DFT results

HSE06 run on BaF2SSr (P3m1) finished: unit cell volume = 114.4 Å³, number of formula units Z = 1
MACE-MPA-0 (machine-learned potential) run on CdHg2NiPb2 (R-3m) finished: unit cell volume (hexagonal axes, Z = 3) = 464.1 Å³
r2SCAN+rVV10 run on HgK2Se2 (C2/m) finished: unit cell volume = 352.5 Å³, number of atoms in the cell = 10, volume per atom = 35.25 Å³
PBEsol run on In2LiRu (Fm-3m) finished: unit cell volume (Z = 4) = 265.3 Å³
PBEsol run on Cs7Ir6LaO21 (P63/mmc) finished: unit cell volume = 1209 Å³, number of formula units Z = 2, volume per atom = 17.27 Å³
r2SCAN+rVV10 run on AuTaWTe5 (C2/m) finished: unit cell volume (32 atoms) = 878.7 Å³
HISS run on Cd4S3Se2Sn (Imm2) finished: unit cell volume = 439.2 Å³, number of atoms in the cell = 20
PBE run on MgHgS2 (R3m) finished: unit cell volume (hexagonal axes) = 299.4 Å³, number of atoms in the cell = 12
WC run on Cd2HfO6Sn (R3) finished: unit cell volume (hexagonal axes, 30 atoms) = 392.1 Å³, volume per atom = 13.07 Å³
HSE12s run on Nb3Pd4Si4 (Immm) finished: unit cell volume (22 atoms) = 331.4 Å³
optB88-vdW run on spinel Cr2MnS4 (Fd-3m) finished: unit cell volume = 1011 Å³, number of formula units Z = 8
r2SCAN run on Rh2CoGe (Fm-3m) finished: unit cell volume = 211.2 Å³, number of atoms in the cell = 16
PBEsol run on MgNZr3 (Pm-3m) finished: unit cell volume = 89.91 Å³, number of atoms in the cell = 5
PBEsol run on Cd3MgTe4 (Cc) finished: unit cell volume (32 atoms) = 1089 Å³
r2SCAN run on Nb2Mo2C3 (I4/mmm) finished: unit cell volume (14 atoms) = 166.7 Å³
PW91 run on Ba2SrTi3O9 (Cmmm) finished: unit cell volume (30 atoms) = 382.6 Å³